When Al11InSb12 (space group Cm) is calculated with PET-OMAD-S (machine-learned potential) (remark: doubtful: it relaxed to a cell whose proportions differ from the given one's by over 8%), the cell volume is 1103 Å³ and the number of formula units Z is 2.

When Co2ZrSi2 (space group I4/mmm) is calculated with PET-OMAD-S (machine-learned potential), the cell volume is 131.4 Å³ and the number of atoms in the cell is 10.

We ran PBEsol on Ga2In4AsSb5 (space group Pmm2) and found that its cell volume V (12 atoms) is 377.0 Å³.

We ran r2SCAN on Cs2NaTlF6 (space group Fm-3m) and found that its cell volume is 726.4 Å³, its number of atoms in the cell is 40 and its volume per atom is 18.16 Å³.

When anti-CdI2-type silver subfluoride is calculated with r2SCAN, the volume of the unit cell is 44.46 Å³ and the number of atoms in the cell is 3.

When NbAl (space group Cmmm) is calculated with PBEsol, the unit cell volume (Z = 6) is 197.1 Å³.

We ran r²SCAN+rVV10 on cadmium hydroxychloride (Cd(OH)Cl) (space group P6_3mc) and found that its volume of the conventional unit cell (Z = 2) is 117.8 Å³.

When BaCd11 (space group I41/amd) is calculated with r2SCAN, the unit cell volume (48 atoms) is 1128 Å³.